{"compound": "monoclinic Na5 O6 Pu1", "space_group": "C2/m", "method": "r2SCAN+U", "E_f [eV per atom]": -2.15}
{"compound": "monoclinic Cl12 N1 P2 Ta1", "space_group": "C2/c", "method": "r2SCAN+rVV10", "E_f [eV per atom]": -1.18}
{"compound": "tetragonal Ca1 Cu1 F1 Te1", "space_group": "P4/nmm", "method": "DFT-LDA", "E_f [eV per atom]": -2.06}
{"compound": "orthorhombic Ga1 In3 P3 Sb1", "space_group": "Pmm2", "method": "HSE06 hybrid DFT", "remark": "doubtful: it includes the strain energy of another functional's geometry", "E_f [eV per atom]": -0.28}
{"compound": "In2SiO3", "space_group": "Cmc21", "method": "r2SCAN+rVV10", "E_f [eV per atom]": -2.02}
{"compound": "orthorhombic Cs2 Ga1 Sb2", "space_group": "Pnma", "method": "r2SCAN+rVV10", "E_f [eV per atom]": -0.58}
{"compound": "hexagonal B8 Cd1 Ti5", "space_group": "P6̄m2", "method": "r2SCAN meta-GGA", "E_f [eV per atom]": -0.96}
{"compound": "tetragonal As1 Pt2 Sr1", "space_group": "I4̄2d", "method": "PET-MAD-S 1.6 (machine-learned potential)", "E_f [eV per atom]": -0.81}
{"compound": "cubic Br3 Ca3 P1", "space_group": "Pm3̄m", "method": "r2SCAN+D3(BJ)-ATM", "E_f [eV per atom]": -2.17}
{"compound": "AuAgBr5", "space_group": "C2/m", "method": "vdW-DF-cx", "remark": "doubtful: it relaxed to a cell whose proportions differ from the given one's by over 8%", "E_f [eV per atom]": -0.37}
{"compound": "orthorhombic Hf1 Rh6 Y5", "space_group": "Immm", "method": "r2SCAN meta-GGA", "E_f [eV per atom]": -0.88}
{"compound": "Hf2As4O13", "space_group": "P21", "method": "r2SCAN meta-GGA", "E_f [eV per atom]": -2.05}